- SnO2 (#87): rigid-ion Morse (force field) volume of the conventional unit cell 361.2 Å³, number of atoms in the cell 24, volume per atom 15.05 Å³
- CsAs2F7 (#12): r2SCAN meta-GGA volume of the conventional unit cell 367.6 Å³, number of formula units Z 2